At the PBEsol level, BiHfMg (space group #129) shows a cell volume (6 atoms) of 140.3 Å³ and a volume per atom of 23.38 Å³.
According to HSEsol, cubic As₂Si has a cell volume of 213.7 Å³ and a number of formula units Z of 4.
According to mBEEF, ClH₂HoO₂ (space group #11) has a cell volume of 146.6 Å³ and a number of atoms in the cell of 12.
At the PBE level, CoCu₂ (space group #225) shows a cell volume (Z = 4) of 169.4 Å³.
According to vdW-DF-C09, AlF₆Rh (space group #148) has a cell volume (hexagonal axes, Z = 3) of 255.8 Å³.
According to r2SCAN+rVV10, sudburyite (PdSb) (space group P63/mmc) has a cell volume of 81.44 Å³, a number of formula units Z of 2 and a volume per atom of 20.36 Å³.
At the PBE level, Nb (space group Im-3m) shows a cell volume of 36.43 Å³, a number of atoms in the cell of 2 and a volume per atom of 18.22 Å³.
At the r²SCAN level, O₄Pb₂Pt (space group #55) shows a cell volume of 462.3 Å³ and a number of formula units Z of 4.
At the r²SCAN level, Fe₂GaTi₃ (space group #123) shows a cell volume of 85.08 Å³, a number of atoms in the cell of 6 and a volume per atom of 14.18 Å³.
According to PBEsol, Mn₂NiPt₉ (space group #164) has a cell volume of 172.2 Å³ and a number of atoms in the cell of 12.
At the TPSS level, C₃MoN₃Nb₅ (space group #156) shows a cell volume of 129.6 Å³ and a number of formula units Z of 1.
According to r²SCAN, Mg4BiSe2Cl (space group I4/mmm) has a cell volume (16 atoms) of 358.4 Å³ and a volume per atom of 22.40 Å³.